Calculated properties

We ran PET-OMat-S (machine-learned potential) on NaYF4 [R-3m] and found that its cell volume V (hexagonal axes, Z = 3) is 259.1 Å³ and its volume per atom is 14.39 Å³.

We ran SevenNet-l3i5 (machine-learned potential) on Hf3Te [I-4] and found that its cell volume V is 709.7 Å³ and its number of formula units Z is 8.

When ordered In0.75Al0.25N [P3m1] is calculated with DFT (PBEsol), the cell volume V is 113.7 Å³, the number of atoms in the cell is 8 and the volume per atom is 14.21 Å³.

We ran PBE+D3(BJ) on Hf2ZrS2Se4 [Cm] and found that its cell volume V is 423.2 Å³ and its number of formula units Z is 2.

We ran PET-OMAD-S (machine-learned potential) on dolomite (CaMgC2O6) and found that its cell volume V (hexagonal axes, 30 atoms) is 318.8 Å³.

When Sr2BiTaO6 [Fm-3m] is calculated with DFT (PBEsol), the cell volume V is 612.7 Å³ and the number of atoms in the cell is 40.

When TaSn2Se4Te2 [P3m1] is calculated with rev-vdW-DF2, the cell volume V (Z = 1) is 236.6 Å³.

When PbTiO2Te [I4mm] is calculated with DFT (PBEsol), the cell volume V (10 atoms) is 172.5 Å³ and the volume per atom is 17.25 Å³.

When ordered Hg0.4Cd0.6S0.6Te0.4 [R3m] is calculated with PET-OMat-S (machine-learned potential), the cell volume V (hexagonal axes, 30 atoms) is 909.5 Å³.

We ran DFT (PBEsol) on CrGa [Cmcm] and found that its cell volume V is 102.7 Å³ and its number of formula units Z is 4.

We ran MACE-MPA-0 (machine-learned potential) on TiO2 [P6222] and found that its cell volume V is 182.1 Å³, its number of atoms in the cell is 9 and its volume per atom is 20.23 Å³.

When CdPbO2 [P21/m] is calculated with MACE-MPA-0 (machine-learned potential) (remark: doubtful: it relaxed to a cell whose proportions differ from the given one's by over 8%), the cell volume V is 164.8 Å³, the number of atoms in the cell is 8 and the volume per atom is 20.60 Å³.